Computed values

* PdIrTe3 in Cmc21: DFT (r2SCAN) plasma frequency 3.08 eV, rms Fermi velocity 3.55 ×10⁵ m/s, resistivity times mean free path 20.4 ×10⁻¹⁶ Ω m², lowest plasma frequency 2.79 eV, highest plasma frequency 3.53 eV, resistivity times mean free path along best axis 17.0 ×10⁻¹⁶ Ω m²
* Ag2GeMgTe4 in #82: a search for surface states (r²SCAN) (remark: may differ on a face or cut of like energy; a learned potential puts a cut that couldn't be used 0.06 J/m² lower) computed part of the gap that surface states fill 0.14 eV, computed reach of filled surface states into the gap 0.14 eV, computed reach of empty surface states into the gap 0.00 eV